Stillinger-Weber (force field) run on Cd₂ZnS₃ (P3m1) finished: unit-cell volume = 138.0 Å³, number of atoms in the cell = 6
DFT-r2SCAN run on tungsten tetraboride (WB₄) (P6₃/mmc) finished: unit-cell volume (10 atoms) = 82.60 Å³